First-principles data

Calculations on LiAg3 (Pm-3m) with DFT (PBEsol) yield a cell volume (4 atoms) of 63.85 Å³. With r2SCAN meta-GGA, we obtain for Sc5TiCu6 (No. 71) a cell volume (24 atoms) of 395.5 Å³. Calculations on Sr7Ga4TiTa4O24 (No. 146) with r2SCAN meta-GGA yield a cell volume (hexagonal axes) of 1477 Å³ and a number of atoms in the cell of 120. With PET-OMAD-S (machine-learned potential), we obtain for LaScPS (R3m) a cell volume (hexagonal axes) of 257.4 Å³ and a number of atoms in the cell of 12.